Simulation summary

## hexagonal BaGa₁₂O₁₉ in P6₃mc, hexagonal, temperature: 300, mass of: Ba, mass: 87.6
Boltzmann equation in r²SCAN, with Ba's mass set to 87.6 results
average phonon linewidth-to-frequency ratio at 300 K from the r2SCAN Boltzmann transport equation with the mass of one element modified: 2.25 %
wave-like tunneling fraction of the lattice thermal conductivity at 300 K from the Boltzmann transport equation in r2SCAN with the mass of one element altered: 17.14 %
Γ_4ph/Γ_total of heat-carrying phonons at 300 K (r2SCAN, BTE, mass of one element changed): 5.1 %
Λ_50 at 300 K (phonon BTE, r2SCAN, mass of one element changed): 19.4 nm